Calculated properties

Nb₃VO₁₀ (space group P1, No. 1), under biaxial strain of -1.6% in the (001) plane by r²SCAN → lattice constant a 4.755 angstrom, unit cell dimension b 5.428 angstrom, cell parameter along the c axis 6.768 angstrom, calculated density 5.116 g/cc, mean nearest-neighbour (NN) spacing 1.817 angstrom, minimum distance from Nb to its nearest neighbors 1.779 angstrom